r²SCAN+rVV10 with HSE06 band edges predicts that BeTe (100) [F-43m] grown on BaTiO3 (100) [P4mm], fit 2 has a valence band step from BaTiO3 to BeTe of 2.74 eV and a conduction band step from BaTiO3 to BeTe of 1.84 eV. r²SCAN gives Y6In2N in Fm-3m a reflectivity at 450 nm of 49 %, a reflectivity at 550 nm of 48 %, a reflectivity at 633 nm of 57 % and a reflectivity at 650 nm of 58 %. r²SCAN+rVV10 predicts that Ga2AsSe4 in P4/nnc, No. 126 has a mean Bader basin volume V_Bader of Ga of 13.5 Å³, a mean Bader basin volume V_Bader of As of 22.5 Å³ and a mean Bader basin volume V_Bader of Se of 30.7 Å³. r²SCAN predicts that dilute-limit Mo incorporation in CsCl-type ruthenium aluminide (remark: it replaces Al) has a solution enthalpy at the solid solubility limit of 0.02 eV and a solute-induced volume change of 3.3 Å³ per solute atom. r²SCAN predicts that FrEuF3 in Pm-3m, No. 221 has a theoretical electronic band gap of 0.00 eV. r²SCAN predicts that Ti6HfAl in P-3m1 (2 + 2 superlattice) has a crystallographic density D_x of 5.799 g/cc, a ⟨d_NN⟩ of 2.849 Å, a unit cell dimension a of 5.890 Å, a unit-cell edge length c of 9.391 Å, a mean interatomic distance between aluminum and its 12 nearest neighbouring atoms of 2.902 Å and a mean interatomic distance between hafnium and its 12 nearest neighbouring atoms of 2.946 Å. r²SCAN+rVV10 predicts that GdCl3 (gadolinium chloride) in Cmcm, No. 63 has a fully spin-polarised energy range at the top of the valence band of 0.01 eV and an onset of opposite-spin states above the bottom of the conduction band of 0.32 eV. r²SCAN predicts that the (100) surface of PbCdUO6 in Cmmm has a γ_surf of 0.38 J m-2. r²SCAN gives Co7NiSi16 in Fm-3m an upper limit of the phonon spectrum of 405 cm⁻¹, an average phonon frequency of 296 cm⁻¹, a Debye characteristic temperature from the first moment of the phonon spectrum of 567 K, a widest gap in the phonon density of states of 0 cm⁻¹, a ZPVE of 55.0 meV per atom and a c_v at 298 K of 0.545 J/(g K). r²SCAN predicts that the (10-11) facet of Ge2TeSe in R-3m, No. 166 (outermost layer half a layer of Se, subsurface Ge, from the bulk band edges) has a surface ionization potential (IP) of 4.38 eV. r²SCAN gives KHgZnF6 in P-31c, No. 163 a K-site V_zz of -0.38 ×10²¹ V/m², a η of the EFG at K of 0.00, a size of the K NMR quadrupolar coupling C_Q of 0.559 MHz, a maximum potassium nuclear quadrupole resonance (NQR) frequency of 0.279 MHz, a Zn-site V_zz of 1.26 ×10²¹ V/m² and a η of the EFG at Zn of 0.00. r²SCAN gives Sr2Ru2Rh3B4 in Fmmm, No. 69 an unscreened free-electron (Drude) plasma energy of 3.23 eV, a minimum unscreened plasma energy over polarizations of 2.76 eV, an energy of the lowest plasmon mode of 12.91 eV, a negative of the ratio of the real to the imaginary part of the permittivity at 633 nm of 0.05, a percentage of solar radiation absorbed by an opaque slab of 50 % and a visible light transmittance of a 10 nm film of 38 %. HSE predicts that the (10-14) surface of GeAs4Se7 in P-3m1 (ending in Se over Se and GeAs4Se3, from the bulk band edges) has a surface electron affinity of 4.21 eV. r²SCAN gives NbRuP in Pnma, No. 62 an elastic modulus c44 of 135 GPa, an elastic modulus c55 of 133 GPa and an elastic modulus c66 of 127 GPa. GGA-PBEsol predicts that Al2Ga4SbPAs4 in Cm, No. 8 has an electron effective mass m* of 0.06 m0. r²SCAN+U predicts that CsCo2PaO6 in Cmcm has an E above hull of 123 meV per atom, a crystallographic density D_x of 5.36 g/cc and a spin-orbit-corrected formation energy per atom of -2.199 eV/atom. r²SCAN gives V4ZnGaN2 in P-6m2, No. 187 a total magnetic moment per atom of 0.00 μB/atom. r²SCAN gives U3Pt5Si in Ima2, No. 46 (remark: the magnetic order is undecided) a highest magnetic moment on any atom of 2.15 μB, a magnetic polarization J of 0.48 T, an absolute value of the spin polarization at E_F of 34 % and a lowest energy among non-FM spin configurations, referenced to FM of 0.0 meV per magnetic atom. r²SCAN+rVV10 gives Bi4O5S in Pbcn, No. 60 a volume per atom of 17.9 A^3/atom. HSE06 with spin–orbit coupling gives electrons in CoSc7Cl12 in R-3 (remark: The electrons are so heavy that they may hop rather than move in bands, which the calculation assumes) a Seebeck coefficient α for a doping density of 1e+18/cm³ at 900 K of 326 uV/K, a Seebeck coefficient α for a doping density of 1e+19/cm³ at 900 K of 314 uV/K, a Seebeck coefficient α for a doping density of 1e+20/cm³ at 900 K of 102 uV/K and a Seebeck coefficient α for a doping density of 1e+21/cm³ at 900 K of -188 uV/K. GGA-PBEsol predicts that ZrTi2Pt3Si3 in P3m1, No. 156 (-2% equibiaxial strain in (0001)) has a direction-averaged hole mass m_h (harmonic mean) of 0.674 m0, an E_strain of 14.16 meV per atom and a mean in-plane stress σ_∥ (positive = tensile) of -6.554 GPa. HSE gives Hf4Mo in I4/m, No. 87 a density of states N(E) averaged over approximately E_F ± 0.2 eV of 0.838 states/eV per atom. r²SCAN predicts that Ag4SbSe5 in I4/m, No. 87 has an elastic modulus c16 of 6.6 GPa. r²SCAN+U+rVV10 gives NiO2 (nickel dioxide) in P6_3mc, No. 186 (T = 300 K) a κ_lat of 270 W/mK, a monoisotopic lattice thermal conductivity of 330 W/mK, a phonon thermal conductivity for a grain size of 100 nm of 95 W/mK, a thermal diffusivity α (lattice only) of 98 mm²/s, an isochoric volumetric heat capacity of 2.78 MJ/(m³ K) and a heat-capacity-weighted anharmonic linewidth (% of frequency) of 0.17. r²SCAN gives TiVRhIn in F-43m, No. 216 a total magnetic moment per atom of 0.75 μB/atom. r²SCAN+U shifted to the HSE06 gap gives PbCo3(P2O7)2 in P2_1/c, No. 14 a n(0) of 1.77, a high-frequency relative permittivity of 3.12, a RI at 589 nm of 1.79, a long-wavelength birefringence of 0.028, a Δn(589 nm) of 0.030 and an Abbe number of 52. r²SCAN shifted to the HSE06 gap gives Li3TbSc2Se6 in C2/m (remark: 4f levels left out) a theoretical absorption threshold measured from the band-gap energy of 0.88 eV, a threshold energy for direct absorption of 10 per micrometer of 3.15 eV, an α_dir(589 nm) of 0.00 per μm and a theoretical maximum power conversion efficiency of a 0.5 μm thick solar cell from direct absorption of 3.1 %. r²SCAN+rVV10 predicts that C42H18F8O4 in P-1, No. 2 has an E_form of -0.26 eV/atom. r²SCAN predicts that TiCrPt6 in P4/mmm, No. 123 has a Ti-site V_zz of -0.69 ×10²¹ V/m², a η of the EFG at Ti of 0.00, a size of the Ti NMR quadrupolar coupling C_Q of 4.12 MHz, a maximum titanium nuclear quadrupole resonance (NQR) frequency of 0.882 MHz, a Cr-site V_zz of -1.84 ×10²¹ V/m² and a η of the EFG at Cr of 0.00. HSE predicts that Al15Ti8IrO40 in Pm, No. 6 has an E_form of -3.04 eV/atom. r²SCAN+rVV10 gives GeSb in R-3m a volume per atom of 29.2 A^3/atom. r²SCAN predicts that Sr2GaTaO6 (strontium gallium tantalate) in I4/m, No. 87 has an E_form of -3.05 eV/atom.